Within DFT-r2SCAN, AgPt2O6 (space group P42/mnm) is found to have a net moment of 0.00 μB per formula unit.
Within PBE+U, MnFeGeO4 (space group Imma) is found to have a net moment of 0.00 μB per formula unit.
Na4CaFe3(PO4)4 (space group P-1) was studied in r²SCAN+U (remark: the magnetic order is undecided), where its net moment equals 4.00 μB per formula unit.
GdCuO2 (space group R-3m) was studied in DFT-PBEsol (remark: other calculations of this phase find no net moment), where its net moment equals 7.0 μB per formula unit.
Within revPBE+D3, A15 V3Sn is found to have a net moment of 0.00 μB per formula unit.
Li8Sb2O8(O2) (space group P-1) was studied in DFT-r2SCAN, where its net moment equals 0.00 μB per formula unit.
Within v2-sregTM, Fe4Co3 (space group R-3m) is found to have a net moment of 16.13 μB per formula unit.
Within DFT-r2SCAN, Cu2FeGeSe4 (space group I-42m) is found to have a net moment of 0.00 μB per formula unit.
Within DFT-r2SCAN, CaMgZr3C2O3 (space group R3m) is found to have a net moment of 0.00 μB per formula unit.
Mn2CoMg (space group F-43m) was studied in SOGGA (remark: not the ground state), where its net moment equals 7.06 μB per formula unit.
Within r²SCAN+rVV10, GaBr (gallium(I) bromide) (space group Cmcm) is found to have a net moment of 0.00 μB per formula unit.
Within r²SCAN+rVV10, Cs6OTe (space group R-3m) (remark: the magnetic order is undecided) is found to have a net moment of 0.8 μB per formula unit.
Ca2NiWO6 (space group I4/m) was studied in DFT-PBE (remark: another spin order may be lower), where its net moment equals 2.0 μB per formula unit.
ZnTe (zinc telluride) (space group C2/c) was studied in DFT-PBE, where its net moment equals 0.00 μB per formula unit.
NiCrO4 (nickel chromate) (space group Cmcm) was studied in r²SCAN+rVV10, where its net moment equals 0.00 μB per formula unit.
CuPtF6 (space group R-3) was studied in vdW-DF-cx (remark: another spin order may be lower), where its net moment equals 1.00 μB per formula unit.